formula  symmetry  case  functional  result
beta-Pt2Si  -  +3.38% shear strain between [0001] and [1-100]  HSE  density of states within about 0.2 eV of the Fermi energy 0.164 states/eV per atom
Ag3CuPd3O8  C2/m  -  r²SCAN  cohesion energy 3.58 eV atom⁻¹; volumetric mass density 6.74 g cm⁻³